First-principles data

- tetragonal intermetallic BaCaAl (I4mm, no. 107): r2SCAN real permittivity ε′ at 633 nm -7.2, imaginary relative permittivity (2nk) at 633 nm 10
- La5Pd2Al (I4/mcm): r2SCAN real permittivity ε′ at 633 nm -8.7, imaginary relative permittivity (2nk) at 633 nm 18
- tetragonal GaSiTe₄ (I4̄, no. 82): r²SCAN+rVV10 real permittivity ε′ at 633 nm 8.4, imaginary relative permittivity (2nk) at 633 nm 1.6
- tetragonal intermetallic CaPtIn₃ (I4mm, no. 107): r2SCAN real permittivity ε′ at 633 nm -2.8, imaginary relative permittivity (2nk) at 633 nm 16
- orthorhombic intermetallic ZrVIr (Imma, no. 74): r2SCAN real permittivity ε′ at 633 nm 3.6, imaginary relative permittivity (2nk) at 633 nm 31
- tetragonal intermetallic BaY₂Mg₃ (P4/mmm, no. 123): r2SCAN real permittivity ε′ at 633 nm -3.5, imaginary relative permittivity (2nk) at 633 nm 12
- orthorhombic intermetallic La₃Zn₈In₃ (Immm, no. 71): r2SCAN real permittivity ε′ at 633 nm -8.7, imaginary relative permittivity (2nk) at 633 nm 22
- tetragonal intermetallic NdNi₂Bi₂ (P4/nmm, no. 129): r2SCAN real permittivity ε′ at 633 nm -1.2, imaginary relative permittivity (2nk) at 633 nm 19
- monoclinic TiAsTe₄ (C2/m, no. 12): r²SCAN+rVV10 real permittivity ε′ at 633 nm 4.3, imaginary relative permittivity (2nk) at 633 nm 14
- trigonal Sr₂Ni₃CuSi₂ (strontium nickel copper silicide) (P3m1, no. 156): r2SCAN real permittivity ε′ at 633 nm -2.7, imaginary relative permittivity (2nk) at 633 nm 10
- orthorhombic intermetallic Ta₆WMo₅ (Immm, no. 71): r2SCAN real permittivity ε′ at 633 nm -2.9, imaginary relative permittivity (2nk) at 633 nm 16
- orthorhombic intermetallic LaSc₃Al₄ (Pmma, no. 51): r2SCAN real permittivity ε′ at 633 nm -0.54, imaginary relative permittivity (2nk) at 633 nm 24
- monoclinic Y₆ZnSe₃S₂ (C2/m, no. 12): r2SCAN real permittivity ε′ at 633 nm -1.5, imaginary relative permittivity (2nk) at 633 nm 8.2
- tetragonal intermetallic Ba₂CaAg₃Bi₄ (P4̄m2, no. 115): r²SCAN+rVV10 real permittivity ε′ at 633 nm 9.3, imaginary relative permittivity (2nk) at 633 nm 14
- tetragonal Mn₃Si₄ (manganese silicide) (I4/mmm, no. 139): r2SCAN real permittivity ε′ at 633 nm 19, imaginary relative permittivity (2nk) at 633 nm 16
- trigonal HfTaN (hafnium tantalum nitride) (P3m1, no. 156): r2SCAN real permittivity ε′ at 633 nm 2.3, imaginary relative permittivity (2nk) at 633 nm 20
- tetragonal intermetallic BaMg₉Rh₂ (I4₁/amd, no. 141): r2SCAN real permittivity ε′ at 633 nm -10, imaginary relative permittivity (2nk) at 633 nm 14
- Ta4Mn3Ru (Pmmm): r2SCAN real permittivity ε′ at 633 nm 20, imaginary relative permittivity (2nk) at 633 nm 31
- tetragonal Ca₂Cu₆P₅ (calcium copper phosphide) (I4/mmm, no. 139): r2SCAN real permittivity ε′ at 633 nm 10, imaginary relative permittivity (2nk) at 633 nm 10
- SrMg3Zn3 (P63/m): r2SCAN real permittivity ε′ at 633 nm -20, imaginary relative permittivity (2nk) at 633 nm 20
- GaTaSe2 (P-6m2): r2SCAN real permittivity ε′ at 633 nm 9.8, imaginary relative permittivity (2nk) at 633 nm 9.2
- cubic intermetallic LaPtAuIn (F4̄3m, no. 216): r2SCAN real permittivity ε′ at 633 nm -9.2, imaginary relative permittivity (2nk) at 633 nm 6.6
- tetragonal La₄BiTe₃ (lanthanum bismuth telluride) (I4/mmm, no. 139): r²SCAN+rVV10 real permittivity ε′ at 633 nm 4.1, imaginary relative permittivity (2nk) at 633 nm 5.1
- cubic ordered Hf₀.₂₅Ti₀.₇₅N (Pm3̄m, no. 221): r2SCAN real permittivity ε′ at 633 nm -9.1, imaginary relative permittivity (2nk) at 633 nm 2.1